Computed values

With PBEsol, we obtain for Na2BaSrAs2 in P-4m2 a unit cell volume of 192.3 Å³ and a number of formula units Z of 1.

With PET-OMAD-S (machine-learned potential), we obtain for rhombohedral TlGaTe₂ (thallium gallium telluride) in R-3m, #166 a unit cell volume (hexagonal axes, Z = 3) of 334.7 Å³.